Computed values

| Formula | Space group | Method | Remark | Result |
|---|---|---|---|---|
| W6C5 | C2/m, no. 12 | DFT-PBEsol | - | cell volume (22 atoms) 237.3 Å³ |
| CdHg2Cl6 | P-31m, no. 162 | r2SCAN+rVV10 | - | unit cell volume (Z = 1) 226.3 Å³ |
| V3HfTa4C6 | P1, no. 1 | DFT-PBEsol | - | cell volume V 162.6 Å³; number of atoms in the cell 14 |
| Bi2SrLi2 | P4/nmm, no. 129 | DFT-r2SCAN | - | cell volume V (Z = 2) 270.5 Å³; volume per atom 27.05 Å³ |
| PtPd5Sc2Si | Cm, no. 8 | DFT-PBEsol | - | unit cell volume 290.1 Å³; number of formula units Z 2; volume per atom 16.12 Å³ |
| Ni4FeGdSi3 | P4/mmm, no. 123 | DFT-r2SCAN | - | volume of the unit cell 119.4 Å³; number of atoms in the cell 9 |
| Y6SnSiC2 | Fm-3m | WC | - | unit cell volume 880.3 Å³; number of formula units Z 4 |
| PbF4 (lead(IV) fluoride) | I41/a, no. 88 | DFT-r2SCAN | - | volume of the unit cell (Z = 4) 262.4 Å³ |
| ordered CoGa0.75Al0.25 | R-3m, no. 166 | DFT-HSE06 | - | unit cell volume (hexagonal axes, 24 atoms) 272.3 Å³ |
| AlB3SbAs3 | Pm, no. 6 | AM05 | - | unit cell volume (8 atoms) 134.8 Å³ |
| Fe17O24 | Pm | r2SCAN+U | - | conventional cell volume 448.1 Å³; number of atoms in the cell 41 |
| Al16Ir3Sc4 | P4/mmm, no. 123 | DFT-r2SCAN | - | unit cell volume (Z = 1) 395.6 Å³ |
| AgNa5As2S8 | Pm, no. 6 | DFT-r2SCAN | - | unit-cell volume (16 atoms) 411.7 Å³; volume per atom 25.73 Å³ |
| HgZrSe2 | R3m, no. 160 | r2SCANh | - | volume of the conventional unit cell (hexagonal axes, Z = 3) 349.0 Å³ |
| AgRuCo | I4mm, no. 107 | DFT (LDA) | - | unit cell volume (Z = 2) 78.40 Å³ |
| Ru2Sm | P63/mmc, no. 194 | DFT-r2SCAN | - | cell volume V (Z = 4) 217.2 Å³ |
| PdPb2Br6 | P21/c, no. 14 | r2SCAN+rVV10 | - | volume of the conventional unit cell (Z = 2) 523.3 Å³ |
| Sn2Zn2CaBa | P-3m1, no. 164 | DFT-HSE06 | - | cell volume V 169.4 Å³; number of formula units Z 1; volume per atom 28.23 Å³ |
| W2Pa | Fd-3m, no. 227 | DFT-r2SCAN | - | unit cell volume (24 atoms) 471.4 Å³ |
| Ti2W5 | C2/m | EAM (force field) | - | unit cell volume (Z = 2) 228.4 Å³; volume per atom 16.32 Å³ |
| RhTe6Cl3 | R-3c | r2SCAN+rVV10 | - | volume of the unit cell (hexagonal axes) 1681 Å³; number of formula units Z 6 |
| Mg4La3Ge4 | Immm, no. 71 | DFT-r2SCAN | - | volume of the unit cell 530.0 Å³; number of formula units Z 2; volume per atom 24.09 Å³ |
| GeBiSbSe4 | R3m, no. 160 | rev-vdW-DF2 | - | unit-cell volume (hexagonal axes, Z = 3) 558.5 Å³; volume per atom 26.60 Å³ |
| AgGaTe2 | R3m | rev-vdW-DF2 | - | cell volume V (hexagonal axes) 304.2 Å³; number of atoms in the cell 12 |
| W2ZrHfP4 | Pmm2, no. 25 | DFT-PBE | - | unit-cell volume 130.4 Å³; number of formula units Z 1 |
| SnZn2GeN4 | I-4, no. 82 | PET-MAD-S 1.6 (machine-learned potential) | - | unit cell volume 197.9 Å³; number of formula units Z 2; volume per atom 12.37 Å³ |
| FeCu2Co2Pt4 | Cm | DFT-PBEsol | - | volume of the unit cell (Z = 2) 233.4 Å³ |
| SnAuMg2 | P4/mmm, no. 123 | DFT-PBEsol | - | unit cell volume (Z = 1) 81.77 Å³ |
| Ni2Pt3Fe2 | C2/m, no. 12 | DFT-HSE06 | doubtful | unit-cell volume 192.2 Å³; number of atoms in the cell 14 |
| Co2Fe2Mn3 | R3m, no. 160 | MEAM (force field) | - | conventional cell volume (hexagonal axes) 246.7 Å³; number of formula units Z 3 |
| Gd2GeMoO8 | I-4, no. 82 | DFT-r2SCAN | - | cell volume V (Z = 2) 295.9 Å³ |
| NbV3O8 | P2/m | DFT-PBE | - | unit cell volume (Z = 1) 127.9 Å³; volume per atom 10.66 Å³ |